We ran r2SCAN meta-GGA on BiInTe (Pnma) (carriers: electrons, per-atom: 0.05) and found that its r2SCAN superconducting transition temperature at a doping of 0.05 electrons per atom is 3.4 K, its r2SCAN superconducting transition temperature from anisotropic theory with 0.05 added electrons per atom is 3.7 K, its r2SCAN electron-phonon coupling constant λ at a doping of 0.05 electrons per atom is 0.91 and its logarithmic average phonon frequency ω_log at a doping of 0.05 electrons per atom in r2SCAN is 5.1 meV.